* LaInHgSe3 (space group Cmcm): WC unit cell volume 680.5 Å³, number of formula units Z 4
* Ag4Sn (space group I4/m): HISS volume of the unit cell (10 atoms) 186.9 Å³
* Ti3Ni4Si4 (space group Immm): DFT (r2SCAN) unit cell volume (22 atoms) 281.4 Å³
* TaOI3 (space group C2/m): rev-vdW-DF2 cell volume 620.0 Å³, number of atoms in the cell 20, volume per atom 31.00 Å³
* CsHgBr (space group P63/mmc): DFT (r2SCAN) volume of the conventional unit cell 244.0 Å³, number of atoms in the cell 6
* rock-salt PbSe (space group Fm-3m): GFN1-xTB (tight binding) volume of the unit cell (Z = 4) 207.9 Å³
* BaAg4Sb2 (space group R-3m): DFT (r2SCAN) cell volume V (hexagonal axes) 521.6 Å³, number of formula units Z 3
* CoNi6Cu (space group Fm-3m): DFT (r2SCAN) unit cell volume 340.5 Å³, number of formula units Z 4
* ZrO2 (space group P42/nmc): DFT (r2SCAN) unit-cell volume (Z = 2) 67.80 Å³
* MgHg4O5 (space group R3m): DFT-PBE unit cell volume (hexagonal axes) 509.8 Å³, number of atoms in the cell 30
* RuIn3 (space group P4_2/mnm): hybrid DFT (HSE06) volume of the conventional unit cell (Z = 4) 356.8 Å³
* SrHfF6 (space group R-3m): r²SCAN+rVV10 conventional cell volume (hexagonal axes) 331.4 Å³, number of formula units Z 3